Formula & Symmetry & System & Functional & Result \\
\hline
rhombohedral graphite (carbon) & R$\bar{3}$m, rhombohedral & at 1.5 GPa & r2SCAN+rVV10 & minimum optical phonon frequency ω$_{min}$ at the Γ point (imaginary modes negative) 875.1 cm⁻¹ \\
Nb2PdSe6 & C2/m & - & DFT (PBEsol) & magnetization M 0.0 Bohr magnetons per atom \\
V$_2$ZrCo$_3$ & P4/mmm, tetragonal & - & DFT-LDA & D(E) averaged from about 0.2 eV below to about 0.2 eV above E$_F$ 1.153 states/eV per atom; spin polarization near the Fermi level 18.75 %; maximum spin magnetic moment on a single atom 0.936 μ_B; magneto-crystalline anisotropy energy per atom (positive values indicate an easy axis) -0.011 meV per atom; K$_u$ -0.140 MJ/m³; atomic orbital magnetic moment (most magnetic element) 0.012 μ_B \\
Pt$_2$Pd$_4$B & Fddd, orthorhombic & neutral Pt vacancy ($\mathrm{V_{Pt}}$), 28-atom cell & HSE06 hybrid DFT & D(E) averaged from about 0.4 eV below to about 0.4 eV above E$_F$ 0.558 states/eV per atom \\